DFT results

- monoclinic La₃SbAsO (#11): r2SCAN+rVV10 calculated VBM–CBM gap 0.00 eV
- Al2NP (Pmn21), at 3 GPa: hybrid DFT (HSE06) calculated VBM–CBM gap 1.10 eV
- tetragonal Ti₂CuH₂ (100) surface (#139), film 7.8 angstroms in thickness: hybrid DFT (HSE06) calculated VBM–CBM gap 0.00 eV
- monoclinic Sn₂NbTe₆ (#12): rev-vdW-DF2 calculated VBM–CBM gap 0.00 eV
- rhombohedral KYTe₂ (#166): hybrid DFT (HSE06) calculated VBM–CBM gap 1.97 eV
- In3AsP2 (Cc): r2SCAN+rVV10 calculated VBM–CBM gap 0.74 eV
- orthorhombic FeRu₅ (#38): DFT (r2SCAN) calculated VBM–CBM gap 0.00 eV
- rhombohedral VSn₂S₃Se₃ (#146), biaxial ε_∥ = +2.4%, (0001) plane: PBEsol+DMFT calculated VBM–CBM gap 0.00 eV